We ran r2SCAN, harmonic, at constant volume on In2 Sn1 Te1 [I-42d] and found that its harmonic heat capacity at 298 K by r2SCAN is 97.2 J/(mol K). We ran r2SCAN meta-GGA on Au2 Ga3 Sr3 [Cmcm] and found that its energy above the ground-state hull is 64 meV/atom, its atomization energy per atom is 3.23 eV per atom, its DOS at EF is 0.73 per eV per atom, its band value of the electronic specific heat coefficient is 13.84 mJ/(mol K²), its ρ is 6.67 g/cm3 and its heat of formation with spin-orbit effects included is -0.652 eV per atom. We ran r2SCAN meta-GGA on Co2 Fe1 Ta2 Ti5 [P4/mbm] and found that its energy above the ground-state hull is 111 meV/atom, its atomization energy per atom is 5.45 eV per atom, its DOS at EF is 0.94 per eV per atom, its band value of the electronic specific heat coefficient is 22.2 mJ/(mol K²), its ρ is 8.55 g/cm3 and its heat of formation with spin-orbit effects included is -0.109 eV per atom. When Po5 Rb2 [C2/m] is calculated with r2SCAN+rVV10, the energy above the ground-state hull is 1 meV/atom, the atomization energy per atom is 2.54 eV per atom, the DOS at EF is 0.06 per eV per atom, the band value of the electronic specific heat coefficient is 1.05 mJ/(mol K²), the ρ is 6.86 g/cm3 and the heat of formation with spin-orbit effects included is -0.504 eV per atom.